Simulation summary

r2SCAN predicts that NiAs-type nickel monotelluride has a volume of the conventional unit cell (4 atoms) of 73.04 Å³.

r²SCAN+rVV10 predicts that NaRuO₃ (C2/m) has a cell volume V (Z = 4) of 264.2 Å³ and a volume per atom of 13.21 Å³.

PBEsol predicts that K₂MgZnSTe₂ (Cm) has a unit-cell volume (Z = 2) of 421.0 Å³.

vdW-DF-cx gives LaMoSbO₆ (P312) a volume of the conventional unit cell (Z = 1) of 132.4 Å³.

PBEsol gives ordered Zn₀.₅Cd₀.₅O (P4/mmm) a volume of the unit cell of 46.20 Å³ and a number of atoms in the cell of 4.

r2SCAN predicts that Ti₅SiSb₂H₂ (I4/mcm) has a volume of the unit cell (40 atoms) of 564.4 Å³.

HSEsol gives ordered NaIn₀.₅Al₀.₅Te₂ (I4̄2m) a unit cell volume (16 atoms) of 467.2 Å³.

PBEsol predicts that CaLaAlSi₂ (Pnma) has a unit cell volume of 438.6 Å³, a number of atoms in the cell of 20 and a volume per atom of 21.93 Å³.